Formula & Space group & Functional & Result \\
\hline
La₂TiPt₄Ga₃ & P4̄m2, tetragonal & r2SCAN & orbital-resolved DOS at EF for La 5d (eV⁻¹ per La atom) 0.75; orbital-resolved DOS at EF for La 4f (eV⁻¹ per La atom) 0.094; orbital-resolved DOS at EF for Ti 3d (eV⁻¹ per Ti atom) 0.94; orbital-resolved DOS at EF for Pt 5d (eV⁻¹ per Pt atom) 0.44; orbital-resolved DOS at EF for Ga 4s (eV⁻¹ per Ga atom) 0.051; orbital-resolved DOS at EF for Ga 4p (eV⁻¹ per Ga atom) 0.50 \\
PbSnTe3 & Pnma & r²SCAN+rVV10 & rigidity modulus 14 GPa; elastic modulus 34 GPa \\